* Sb₂SSe₂, two-dimensional crystal, 180°-twisted bilayer, Se-on-S stacking: r2SCAN+D4 binding energy of the two layers 0.251 J/m²